{"compound": "Fe5Ni6Ga", "space_group": "C2/m", "method": "DFT-HSE06", "theoretical band gap [eV]": 0.00}
{"compound": "NaBiS₂O₈", "space_group": "P2₁/m", "method": "DFT-r2SCAN", "field gradient Vzz (Na) [×10²¹ V/m²]": -0.62, "field gradient's asymmetry (Na)": 0.58, "quadrupole coupling size (Na) [MHz]": 1.55, "highest NQR line (Na) [MHz]": 0.816, "field gradient Vzz (Bi) [×10²¹ V/m²]": 9.55, "field gradient's asymmetry (Bi)": 0.97}
{"compound": "Mn₂N", "space_group": "P4₂/mnm", "method": "DFT-r2SCAN", "formation energy [eV per atom]": -0.49}
{"compound": "Cu5InAl4", "space_group": "P4/mmm", "method": "r2SCAN+SOC", "formation energy [eV per atom]": -0.11}
{"compound": "scheelite-type BiLiF₄", "method": "GW (G0W0 from r2SCAN)", "theoretical band gap [eV]": 7.92}
{"compound": "ordered LaSn₂.₅Ge₀.₅", "space_group": "I4mm", "method": "DFT-r2SCAN", "colour CIELAB (L*)": 85, "colour CIELAB (a*)": 0.00, "colour CIELAB (b*)": 1, "colour CIELAB (C*)": 1}
{"compound": "ScGe₃Te", "space_group": "P-3m1", "method": "DFT-r2SCAN", "volume [Å³ per atom]": 25.8}
{"compound": "SrCaCuGeSi2", "space_group": "Fmmm", "method": "DFT-r2SCAN", "mean Bader basin volume (Sr) [Å³]": 18.7, "mean Bader basin volume (Ca) [Å³]": 14.9, "mean Bader basin volume (Cu) [Å³]": 20.2, "mean Bader basin volume (Ge) [Å³]": 27.8, "mean Bader basin volume (Si) [Å³]": 24.8}